Crystal & Symmetry & Case & Functional & Remark & Cleavage energy [J/m2] \\
\hline
monoclinic ZnMg$_{2}$Cl$_{6}$ & C2/m & two-dimensional (2D) nanosheet, 2L & MACE-MPA-0+D3(BJ) (machine-learned potential) & - & 0.2 \\
trigonal ordered InSe$_{0.5}$S$_{0.5}$ & P3m1 & two-dimensional (2D) nanosheet, 3L & PET-MAD-S 1.6+D3(BJ) (machine-learned potential) & - & 0.3 \\
orthorhombic ordered W$_{0.5}$Mo$_{0.5}$Se$_{2}$ & Pmmn & two-dimensional (2D) nanosheet, thickness 1 layer & PET-OMat-S+D3(BJ) (machine-learned potential) & - & 0.6 \\
hexagonal HfS$_{2}$ & P6$_{3}$mc & two-dimensional (2D) nanosheet, 2L & PET-OMAD-S+D3(BJ) (machine-learned potential) & - & 0.6 \\
monoclinic SnNbS$_{4}$ & P2/m & two-dimensional (2D) nanosheet, 2L & PBE+D3(BJ) & - & 0.4 \\
Sb4SSe2Te3 & Cm & sheet, 2 layers & PBE+D3(BJ) & - & 0.5 \\
monoclinic Bi$_{3}$SbTe$_{6}$ & Cm & two-dimensional (2D) nanosheet, 2L & MACE-MPA-0+D3(BJ) (machine-learned potential) & - & 0.5 \\
hexagonal SnSSe & P6$_{3}$mc & two-dimensional (2D) nanosheet, thickness 1 layer & PET-OMat-S+D3(BJ) (machine-learned potential) & - & 0.3 \\
orthorhombic ordered Sn$_{0.5}$Ge$_{0.5}$Se & Pmc2$_{1}$ & two-dimensional (2D) nanosheet, 2L & rev-vdW-DF2 & - & 0.5 \\
InSbSTe2 & R3m & sheet, 1 layer & PBE+D3(BJ) & - & 0.4 \\
monoclinic SnTaSe$_{4}$ & P2/m & two-dimensional (2D) nanosheet, thickness 1 layer & LDA & doubtful: it includes the strain energy of another functional's geometry & 0.4 \\
hexagonal BN & P-6m2 & two-dimensional (2D) nanosheet, thickness 1 layer & rev-vdW-DF2 & - & 0.4 \\
hexagonal ZnPbTe$_{2}$ & P6$_{3}$mc & two-dimensional (2D) nanosheet, thickness 1 layer & LDA & - & 0.2 \\
AlCl3 & C2/m & 2D form, 2-layer-thick film & r²SCAN+D4 & - & 0.2 \\
monoclinic BiScSb$_{2}$Te$_{6}$ & Cm & two-dimensional (2D) nanosheet, 2L & rVV10 & - & 0.4 \\
HfZr2SnSe8 & C2/m & sheet, 2 layers & r²SCAN+rVV10 & - & 0.3 \\
orthorhombic TiOCl & Pmmn & two-dimensional (2D) nanosheet, 2L & rVV10 & - & 0.3 \\
monoclinic MoSeS & C2/m & two-dimensional (2D) nanosheet, thickness 1 layer & r²SCAN+D3(BJ) & - & 0.4 \\
β-ZrNCl & - & two-dimensional (2D) nanosheet, 2L & r²SCAN+D3(BJ) & - & 0.3 \\
InS & C2/m & sheet, 2 layers & PBE+D3(BJ) & - & 0.6 \\
rhombohedral BiNaAsBr & R3m & two-dimensional (2D) nanosheet, 2L & PBE+D3(BJ) & - & 1.4 \\
3R-NbS$_{2}$ & - & two-dimensional (2D) nanosheet, 5L & rev-vdW-DF2 & - & 0.4 \\
monoclinic IrCoCl$_{6}$ & C2 & two-dimensional (2D) nanosheet, 2L & rev-vdW-DF2 & - & 0.2 \\
monoclinic ordered MoSe$_{1.25}$S$_{0.75}$ & Cm & two-dimensional (2D) nanosheet, 2L & rev-vdW-DF2 & - & 0.4 \\
gray As & R-3m & two-dimensional (2D) nanosheet, 2L & PBE+D3(BJ) & - & 0.8 \\
tetragonal AuI & P4$_{2}$/ncm & two-dimensional (2D) nanosheet, 2L & PBE+D3(BJ) & - & 0.3 \\
1T-FeCl$_{2}$ & - & two-dimensional (2D) nanosheet, thickness 1 layer & rev-vdW-DF2 & - & 0.2 \\
Sb2SSeTe & R3m, rhombohedral & sheet, 2-layer-thick film & PBE+D3(BJ) & - & 0.5 \\
SbGaSe2Te & R3m & sheet, 1 layer & PBE+D3(BJ) & - & 0.5 \\
monoclinic ZrSe$_{3}$ & P2$_{1}$/m & two-dimensional (2D) nanosheet, thickness 1 layer & PBE+D3(BJ) & - & 0.4 \\
trigonal WSSe & P-3m1 & two-dimensional (2D) nanosheet, 4L & PET-OMat-S+D3(BJ) (machine-learned potential) & - & 0.6 \\
CdSnGe2Te2 & R3m & sheet, 2 layers & PBE+D3(BJ) & - & 0.7 \\